Calculated properties

## Li3NiCu5Ge3 (P-6m2)
DFT-r2SCAN results
volume: 12.9 Å³ per atom